monoclinic CuOSbSe2Sr [P21/m, monoclinic]
functional: r2SCAN+rVV10
formation energy per atom: -1.33 eV per atom

monoclinic BiI2SbSe2 [P21/m, monoclinic]
functional: r2SCAN+rVV10
formation energy per atom: -0.43 eV per atom

cubic Ru4ScZr3 [Im-3m, cubic]
functional: PBEsol
formation energy per atom: -0.65 eV per atom

monoclinic CdMg5O6 [Cm, monoclinic]
functional: MACE-MPA-0 (machine-learned potential)
formation energy per atom: -2.48 eV per atom